{"formula": "TiSiC₂", "sg": "#186", "xc": "PBEsol", "conventional cell volume [Å³]": 92.42, "number of formula units Z": 2, "volume per atom [Å³]": 11.55}
{"formula": "Bi₂GeO₅", "sg": "#36", "xc": "r2SCAN", "cell volume V (Z = 4) [Å³]": 468.8, "volume per atom [Å³]": 14.65}
{"formula": "α-InI₃O₉", "xc": "PBE", "volume of the unit cell (26 atoms) [Å³]": 446.3, "volume per atom [Å³]": 17.17}
{"formula": "TiWMo₂Al₁₂", "sg": "#2", "xc": "PBE", "unit cell volume (16 atoms) [Å³]": 245.4, "volume per atom [Å³]": 15.34}
{"formula": "MgCdSSe", "sg": "#26", "xc": "PBEsol", "unit-cell volume [Å³]": 202.6, "number of atoms in the cell": 8}
{"formula": "Ga₂Al₂N₃As", "sg": "#25", "xc": "r2SCAN", "cell volume V [Å³]": 106.0, "number of formula units Z": 1, "volume per atom [Å³]": 13.25}
{"formula": "HgInGaTe₄", "sg": "#40", "xc": "PET-MAD-S 1.6+D3(BJ) (machine-learned potential)", "volume of the conventional unit cell (Z = 4) [Å³]": 937.3}
{"formula": "In₂BAs₃", "sg": "#139", "xc": "r2SCAN", "unit-cell volume (Z = 2) [Å³]": 244.0}
{"formula": "Rb6AlP3", "sg": "P21/m", "xc": "r2SCAN+rVV10", "unit cell volume (Z = 2) [Å³]": 635.0}
{"formula": "TiRh", "sg": "Pmma", "xc": "HSEsol", "conventional cell volume [Å³]": 170.7, "number of atoms in the cell": 12}
{"formula": "PbCl2-type BaCl₂", "xc": "LDA", "unit cell volume (Z = 4) [Å³]": 325.1}
{"formula": "KNO₂", "sg": "#44", "xc": "HSE06", "unit cell volume (Z = 2) [Å³]": 152.6}